First-principles data

When Mg3SeTe2 in Cc, no. 9 is calculated with DFT (r2SCAN) (remark: signs depend on the cell's orientation), the second-harmonic coefficient (d33) is -8.80 pm/V, the second-harmonic coefficient (d12) is -6.05 pm/V, the second-harmonic coefficient (d11) is 6.05 pm/V, the second-harmonic coefficient (d32) is 4.32 pm/V, the second-harmonic coefficient (d31) is 4.25 pm/V and the second-harmonic coefficient (d13) is -0.04 pm/V.

We ran DFT (r2SCAN) on Bi(CO3)F in P-62m (remark: signs depend on the cell's orientation) and found that its second-harmonic coefficient (d11) is 2.00 pm/V.

When CaZr(AsO4)2 in I-4m2 is calculated with DFT (r2SCAN) (remark: signs depend on the cell's orientation), the second-harmonic coefficient (d31) is -2.88 pm/V.

When LaYS2F2 in P4mm is calculated with DFT (r2SCAN) (remark: signs depend on the cell's orientation), the second-harmonic coefficient (d33) is 4.34 pm/V and the second-harmonic coefficient (d31) is 1.50 pm/V.

We ran DFT (r2SCAN) on ordered Sc0.25Ga0.75N in Cm, no. 8 (remark: signs depend on the cell's orientation) and found that its second-harmonic coefficient (d31) is -8.86 pm/V, its second-harmonic coefficient (d32) is 8.41 pm/V, its second-harmonic coefficient (d12) is 3.95 pm/V, its second-harmonic coefficient (d11) is -3.87 pm/V, its second-harmonic coefficient (d33) is 2.17 pm/V and its second-harmonic coefficient (d13) is 1.95 pm/V.

We ran DFT (r2SCAN) on CdClHO in P6_3mc, no. 186 (remark: signs depend on the cell's orientation) and found that its second-harmonic coefficient (d33) is 3.66 pm/V and its second-harmonic coefficient (d31) is -0.80 pm/V.

We ran DFT (r2SCAN) on As12Sn3Sr14 in R3, no. 146 (remark: signs depend on the cell's orientation) and found that its second-harmonic coefficient (d31) is -52.9 pm/V, its second-harmonic coefficient (d22) is -28.1 pm/V, its second-harmonic coefficient (d33) is -12.4 pm/V and its second-harmonic coefficient (d11) is -9.42 pm/V.

We ran DFT (r2SCAN) on ordered In0.5Al0.5Sb in I-42d, no. 122 (remark: signs depend on the cell's orientation) and found that its second-harmonic coefficient (d14) is 145 pm/V.